Calculated properties

r2SCAN+U gives AgCuF3 (space group P63/mmc) a field gradient Vzz (Ag) of -0.36 ×10²¹ V/m², a field gradient's asymmetry (Ag) of 0.02, a field gradient Vzz (Cu) of 21.3 ×10²¹ V/m², a field gradient's asymmetry (Cu) of 0.01, a quadrupole coupling size (Cu) of 113 MHz and a highest NQR line (Cu) of 56.5 MHz.

r²SCAN predicts that K2Ga2Sb2O7 (space group P-3m1) has a nearest neighbours (Ga–O) of 1.79 Å, a nearest neighbours (Sb–O) of 1.95 Å and a nearest neighbours (K–O) of 2.89 Å.

PBEsol+DMFT predicts that AuNb3N (space group Pm-3m) has a largest lasting moment of a d shell in the paramagnet of 0.131 μB, a largest instantaneous moment of a d shell of 1.720 μB and a mass enhancement of the quasiparticles of 1.138.

r²SCAN predicts that the 237Np Mössbauer parameters of Np2RaF11 (space group Ibam) has an isomer shift against NpAl2 (Np) of -23 mm/s.

r2SCAN+rVV10 gives BaSrPtZn (space group R3m) (remark: metallic, and in good metals electrons carry most of the heat) an electronic thermal conductivity by Wiedemann Franz at 300 K (r2SCAN) of 20 W/(m K), a bulk over shear modulus of 2.80, a longitudinal sound speed of 2.53 km/s, a transverse sound speed of 1.25 km/s, a mean sound speed of 1.40 km/s, a Debye temperature of 128 K and a minimum lattice thermal conductivity of 0.26 W/(m K).

r2SCAN + SOC predicts that ZnCaBaSb2 (space group Cmc2_1) has a valence split off energy of 0.61 eV, a valence spin splitting of 28 meV, a valence spin splitting coefficient α of 0.24 eV Å, a conduction spin splitting of 0.00 meV and a conduction spin splitting coefficient α of 0.20 eV Å.

r²SCAN gives Ni4Zr2HfGe4 (space group Immm) an absorption of a small sphere in water (400 to 700 nm) of 13 μm²/μm³ and an absorption of a small sphere in water (700 to 1350 nm) of 4.5 μm²/μm³.

r²SCAN predicts that Tm3Au3Sb4 (space group I-43d) (remark: signs depend on the cell's orientation) has a piezoelectric strain coefficient (d14) of -24.0 pC/N.